## Hg3TeSe2 [Cc]
HSE06+D3 results
unit cell volume (24 atoms): 716.2 Å³
volume per atom: 29.84 Å³

## Sr2PtHg [R3m]
PET-MAD-S 1.6 (machine-learned potential) results
conventional cell volume (hexagonal axes, 12 atoms): 437.3 Å³

## NaSrZnBi [F-43m]
PET-MAD-S 1.6 (machine-learned potential) results
volume of the conventional unit cell (Z = 4): 478.9 Å³

## Se3S [P1]
rev-vdW-DF2 results
volume of the unit cell (4 atoms): 109.7 Å³

## gamma-GaSe [R3m]
HSE06+D3 results
unit cell volume (hexagonal axes): 284.5 Å³
number of atoms in the cell: 12
volume per atom: 23.71 Å³

## double perovskite Sr2AlTaO6
PET-OMat-S (machine-learned potential) results
volume of the unit cell: 485.8 Å³
number of formula units Z: 4
volume per atom: 12.15 Å³

## Cs2N3Br [P4/mbm]
MACE-MPA-0 (machine-learned potential) results
unit cell volume (Z = 2): 368.7 Å³

## K3NaCu4Se4 [Pmm2]
optB86b-vdW results
volume of the unit cell: 312.0 Å³
number of atoms in the cell: 12

## Cd2Zn4S3Se3 [P3m1]
DFT (r2SCAN) results
conventional cell volume: 275.8 Å³
number of formula units Z: 1

## Ag5Al4 [P-1]
DFT (r2SCAN) results
volume of the conventional unit cell: 147.6 Å³
number of atoms in the cell: 9
volume per atom: 16.40 Å³

## Zr6Ge2Si [P-62m]
DFT (r2SCAN) results
volume of the conventional unit cell: 181.4 Å³
number of formula units Z: 1
volume per atom: 20.16 Å³

## CaMnCl4 [I41/a]
r2SCAN+U results
cell volume V: 585.6 Å³
number of atoms in the cell: 24
volume per atom: 24.40 Å³